Formula  Symmetry  System  Functional  Remark  Calculated energy band gap [eV]
Na2LaHoTe4  P2/m  -  r2SCAN+rVV10  4f levels left out  1.60
ordered Ga$_{0.5}$Al$_{0.5}$As$_{0.25}$Sb$_{0.75}$  Pmm2  Pmm2 order  HSE  -  0.87
MnIr$_{3}$  P4/mmm  -  HSE  not the ground state  0.00
Er$_{2}$TeS$_{2}$  Pnma  -  HSE  4f levels left out  0.64
Mg$_{3}$W$_{4}$Se$_{4}$S$_{4}$Cl$_{6}$  P1  -  G0W0 with spin-orbit coupling  -  2.15
Sr$_{2}$BiCoO$_{6}$  I4/m  -  HSE  -  2.01
C8H12ClN3O3S  P21  -  r2SCAN+rVV10  -  3.12
YBr2Cl  C2/m  -  HSE  -  5.00
RaMnF4  Cmc21  -  HSE  -  4.97
NaTbP4O12  P21/c  -  HSE  4f levels left out  7.71
Ba$_{2}$U(SH)S$_{4}$  Cmc2$_{1}$  -  HSE  -  2.34
Eu$_{2}$RhSbO$_{7}$  Imma  -  HSE  -  0.41